Calculations on LaTmO$_{3}$ (0 1 0) (No. 62) (half a plane of LaO termination above O) with r2SCAN meta-GGA yield a surface energy per unit area of 1.72 J m⁻². With PET-OMat-S (machine-learned potential), we obtain for Pt$_{7}$Cu$_{5}$ (0 1 0) (No. 12) (4.0 Å slab) a surface energy per unit area of 1.92 J m⁻². Calculations on Ir$_{2}$S$_{3}$ (0 0 1) (No. 60) (half a plane of S termination above S and Ir) with r2SCAN meta-GGA yield a surface energy per unit area of 1.48 J m⁻². Calculations on BaGa$_{2}$O$_{4}$ (0001) (No. 173) with r2SCAN meta-GGA yield a surface energy per unit area of 0.97 J m⁻². Calculations on Ti$_{3}$Si (2 1 1) (No. 86) with GGA-PBEsol yield a surface energy per unit area of 2.32 J m⁻². Calculations on Ta$_{4}$Mn (1 0 1) (No. 87) (8.6 Å slab) with GGA-PBEsol yield a surface energy per unit area of 3.18 J m⁻². Calculations on Sr$_{2}$CdAs$_{2}$ (0 1 1) (No. 36) with r²SCAN+rVV10 yield a surface energy per unit area of 0.85 J m⁻². Calculations on delafossite YCuO$_{2}$ (11-20) (No. 166) (YCuO$_{2}$ termination above YCuO$_{2}$) with r2SCAN meta-GGA yield a surface energy per unit area of 1.13 J m⁻².